DFT results

Compound & Space group & Method & Result \\
\hline
Bi$_{3}$SeTe$_{2}$ & P$\bar{3}$m1, no. 164 & r²SCAN+rVV10 & total solar absorptance of an opaque surface 40 %; light transmittance τ$_{v}$ of a 10 nm layer 8 %; bandwidth of hyperbolic dispersion 0.00 eV; mean imaginary part of the interband dielectric function from 800 to 2500 nm 18 \\
GaTiZn$_{2}$ & P4/mmm, no. 123 & r2SCAN & λ$_{dip}$ (reflectance) 400 nm; R$_{min}$ at the reflectivity dip 37 % \\